First-principles data

AuPd [#59]
functional: r²SCAN
density of states within about 0.2 eV of the Fermi level: 0.773 states/eV per atom
Drude plasma energy (mean over directions): 5.770 eV
resistivity times mean free path, ρλ (mean over directions): 11.27 10⁻¹⁶ Ω m²

MnPd4Cu3Ni [Fmm2]
functional: HSE
density of states within about 0.2 eV of the Fermi level: 0.243 states/eV per atom
spin polarisation near the Fermi level: -11.76 %
largest spin moment on one atom: 4.227 μB

Ga<sub>3</sub>Al<sub>2</sub>N<sub>4</sub>P [#160], +1% (10-10) biaxial strain, out-of-plane dimension fixed
functional: optB88-vdW
density of states within about 0.2 eV of the Fermi level: 0.064 states/eV per atom

epsilon-Ag3Sn [Pmmn], +1% biaxial strain in the (001) plane
functional: LAK
density of states within about 0.2 eV of the Fermi level: 0.237 states/eV per atom

Sc<sub>3</sub>Sn [#221]
functional: r²SCAN
density of states within about 0.2 eV of the Fermi level: 2.036 states/eV per atom
mean Fermi velocity: 1.929 10⁵ m/s
shear modulus (Hill average): 29.78 GPa
Young's modulus (Hill average): 77.85 GPa
elastic constant C11: 91.92 GPa
elastic constant C12: 55.00 GPa

Ti<sub>2</sub>PdNiSi<sub>4</sub> [#6]
functional: optB88-vdW
density of states within about 0.2 eV of the Fermi level: 0.597 states/eV per atom

cobalt diselenide [#12]
functional: LDA
density of states within about 0.2 eV of the Fermi level: 0.367 states/eV per atom

NiAu<sub>2</sub>In<sub>4</sub> [#166]
functional: r2SCAN+rVV10
density of states within about 0.2 eV of the Fermi level: 0.392 states/eV per atom

Ti<sub>3</sub>Nb<sub>2</sub>VGeSi<sub>2</sub> [#38]
functional: HSE03
density of states within about 0.2 eV of the Fermi level: 0.584 states/eV per atom

Ta4Pd [I4/mmm]
functional: r²SCAN
density of states within about 0.2 eV of the Fermi level: 0.920 states/eV per atom

HfTaZn [#69]
functional: optB88-vdW
density of states within about 0.2 eV of the Fermi level: 0.867 states/eV per atom

Ta<sub>2</sub>Ru<sub>2</sub>IrCo<sub>3</sub> [#12]
functional: r²SCAN
density of states within about 0.2 eV of the Fermi level: 0.856 states/eV per atom

TaNb<sub>3</sub>VN<sub>5</sub> [#156]
functional: GGA-PBEsol
density of states within about 0.2 eV of the Fermi level: 0.125 states/eV per atom
shear modulus (Hill average): 233.0 GPa
Young's modulus (Hill average): 569.6 GPa
elastic constant C11: 612.3 GPa
elastic constant C12: 215.6 GPa
elastic constant C13: 150.2 GPa

CaPdCuP<sub>2</sub> [#119]
functional: LDA
density of states within about 0.2 eV of the Fermi level: 0.209 states/eV per atom

In<sub>2</sub>BiSe [#166]
functional: rev-vdW-DF2
density of states within about 0.2 eV of the Fermi level: 0.488 states/eV per atom
mean Fermi velocity: 8.107 10⁵ m/s

YInOTe2 [P4/nmm], on the lattice of YInOSe2
functional: r²SCAN
density of states within about 0.2 eV of the Fermi level: 0.197 states/eV per atom

ZrZn<sub>2</sub>Ge [#123]
functional: LDA (VWN)
density of states within about 0.2 eV of the Fermi level: 0.330 states/eV per atom
mean Fermi velocity: 7.084 10⁵ m/s

Ca<sub>2</sub>Ir<sub>2</sub>In, (100) slab, ~10 Å thick, indexed on the ordered crystal's axes, outermost Ca replaced by Sr
functional: HSE
density of states within about 0.2 eV of the Fermi level: 0.367 states/eV per atom

SrMgPdSi<sub>2</sub> [#119]
functional: SG4
density of states within about 0.2 eV of the Fermi level: 0.316 states/eV per atom

LaCu<sub>3</sub>Ge [#8]
functional: GGA-PBEsol
density of states within about 0.2 eV of the Fermi level: 0.611 states/eV per atom
Drude plasma energy (mean over directions): 4.469 eV
resistivity times mean free path, ρλ (mean over directions): 12.52 10⁻¹⁶ Ω m²

ScIn<sub>2</sub>Se<sub>4</sub> [#166], two-dimensional (2D) nanosheet, 2 monolayers
functional: HSE06+D3(BJ)
density of states within about 0.2 eV of the Fermi level: 0.436 states/eV per atom

RuNi3Si2 [P4mm]
functional: MS2
density of states within about 0.2 eV of the Fermi level: 0.570 states/eV per atom

PbCoS<sub>2</sub> [#129], in the BaCoS<sub>2</sub> lattice
functional: GGA-PBEsol
density of states within about 0.2 eV of the Fermi level: 0.745 states/eV per atom

CaZrCu<sub>2</sub> [#123], in the CaZrIr<sub>2</sub> lattice
functional: r2SCAN+rVV10
density of states within about 0.2 eV of the Fermi level: 0.844 states/eV per atom

NbPd4 [I4/m], -1.5% biaxial strain in the (001) plane, other dimensions held
functional: GGA-PBEsol
density of states within about 0.2 eV of the Fermi level: 0.770 states/eV per atom
energy relative to the unstrained cell: 10.16 meV/atom
mean in-plane stress, positive in tension: -7.603 GPa

LaCuSb [#194]
functional: rSCAN
density of states within about 0.2 eV of the Fermi level: 0.779 states/eV per atom

MoCu<sub>3</sub>Co<sub>2</sub> [#187]
functional: HLE17
density of states within about 0.2 eV of the Fermi level: 0.633 states/eV per atom
spin polarisation near the Fermi level: -32.79 %
largest spin moment on one atom: 1.770 μB

cubic SrVO3 [Pm-3m], +2.25% shear strain between [110] and [001]
functional: LDA
density of states within about 0.2 eV of the Fermi level: 0.304 states/eV per atom

CrNi<sub>5</sub> [#65]
functional: optB86b-vdW
density of states within about 0.2 eV of the Fermi level: 1.606 states/eV per atom
spin polarisation near the Fermi level: 31.77 %
largest spin moment on one atom: 1.688 μB

CoCuIn [#107], at a pressure of 8 GPa
functional: r²SCAN
density of states within about 0.2 eV of the Fermi level: 0.474 states/eV per atom
mean Fermi velocity: 3.993 10⁵ m/s

SrAuPdSi<sub>2</sub> [#119]
functional: r²SCAN
density of states within about 0.2 eV of the Fermi level: 0.419 states/eV per atom
Drude plasma energy (mean over directions): 5.365 eV
Drude plasma energy (in the basal plane): 5.078 eV
Drude plasma energy (along c): 5.897 eV
resistivity times mean free path, ρλ (mean over directions): 12.88 10⁻¹⁶ Ω m²
resistivity times mean free path, ρλ (in the basal plane): 14.13 10⁻¹⁶ Ω m²

palladium silicide [#129]
functional: HSE
density of states within about 0.2 eV of the Fermi level: 0.111 states/eV per atom